DFT results

| crystal | space group | functional | remark | result |
|---|---|---|---|---|
| a-HfO₂-ZnO (molar ratio 70:30) | - | r2SCAN+rVV10 | a learned potential made the glass | mass density 8.69 g/cm3 |
| potassium magnesium scandium chloride KMgScCl₆ | P-31c, no. 163 | r2SCAN+rVV10 | - | per-atom electron population of the occupied K(3p) states 6.0; occupied K 3p band centre relative to the VBM -10.79 eV; per-atom electron population of the occupied Sc(3d) states 1.5; per-atom electron population of the occupied Cl(3p) states 5.6; occupied Cl 3p band centre relative to the VBM -1.15 eV |